Q: What does r2SCAN give for ZrTa6B4C5 (P-6m2)?
A: The net spin moment is 0.0 μB/atom.

Q: What does HSE06 give for Na2S2O5 (P2_1/m)?
A: The computed minimum direct energy gap is 4.76 eV.

Task: estimate the PBEsol result for RbCdBr3 (P6_3/mmc).
Answer: electron effective mass 0.30 m_e

Q: What does PBEsol give for wurtzite InN (pressurized to 3 GPa)?
A: The relative volume variation is -2.091 %.